Calculated properties

Al2O6SnZn in P2_1, monoclinic was studied in r2SCAN+rVV10, where its total magnetic moment per formula unit equals 0.00 μB.
Within r²SCAN, Hf2PtV3 in R-3m, rhombohedral is found to have a total magnetic moment of 0.00 μB/formula unit.
Within r²SCAN, K2Nb4WO9 in P4mm is found to have a total spin moment of 0.00 μB/formula unit.
Hf5Pd4Au2Sn6 in Cm was studied in r²SCAN, where its total spin moment equals 0.00 μB per formula unit.
Within vdW-DF-cx, C14 Os2Y is found to have a net moment per formula unit of 0.00 μB.
Within HSE, Bi2CuFeO6 in R3, rhombohedral is found to have a magnetic moment of 3.0 μB per formula unit.
Within r²SCAN, AmO6TaYb2 in P2_1/c, monoclinic is found to have a magnetic moment of 6.0 μB per formula unit.
Within r2SCAN+U, Sr6Y3Cu8FeO22 in Pmm2 is found to have a magnetic moment of 0.00 μB per formula unit.
CuLuS3Sr in Cmcm, orthorhombic was studied in HSEsol, where its magnetic moment equals 0.00 μB per formula unit.
GaGe2W in P4_2/mnm, tetragonal was studied in r²SCAN, where its total magnetic moment per formula unit equals 0.00 μB.
Bi7Te9Y8 in Pmm2, orthorhombic was studied in r2SCAN+rVV10, where its magnetic moment equals 0.00 μB/formula unit.
Within GGA-PBE, CaFe4P2 in P4_2/mnm, tetragonal is found to have a total magnetic moment per formula unit of 3.54 μB.
Within r2SCAN+rVV10, Bi8Rh3Y4 in P-4m2, tetragonal is found to have a magnetic moment of 0.82 μB/formula unit.
Ni9Sb2Si in P4/mmm, tetragonal was studied in r²SCAN, where its magnetic moment per formula unit equals 0.00 μB.
Within r2SCAN+D3, LuNi2B2C in I4/mmm is found to have a total spin moment of 0.00 μB/formula unit.
Ra2ScNbO6 in I4/mmm was studied in r²SCAN, where its total spin moment equals 0.00 μB/formula unit.
FNb3O7 in Cmmm, orthorhombic was studied in r2SCAN+rVV10, where its magnetic moment equals 0.00 μB per formula unit.
Y2MnSi2 in Ibam was studied in r²SCAN, where its net magnetic moment equals 0.00 μB per formula unit.
alpha-Co2Si was studied in DFT-LDA, where its total spin moment equals 0.30 μB per formula unit.
AcCs3I6 in R-3c, rhombohedral was studied in GGA-PBE, where its net magnetic moment per f.u. equals 0.00 μ_B.
Ni3Te5Ti in Pm, monoclinic was studied in r2SCAN+rVV10, where its magnetic moment equals 0.00 μB per formula unit.
CdCl2-type Cl2Co in R-3m, rhombohedral was studied in optB86b-vdW (remark: in its own antiferromagnetic order), where its net magnetisation equals 0.00 μB per formula unit.
Within r²SCAN, Ce2O3 in P-3m1, trigonal is found to have a magnetic moment of 0.00 μB/formula unit.
Within HSE, NiO4Rb4 in C2/m, monoclinic (remark: another spin order may be lower) is found to have a net magnetic moment of 2.00 μB/formula unit.